At the r²SCAN level, Hf2TiVO8 (space group #25) (uniaxial strain ∥ [010]: +1.6%) shows a largest V–ligand distance in the first coordination shell of 2.002 Å and a mean ε_trans of -0.444 %.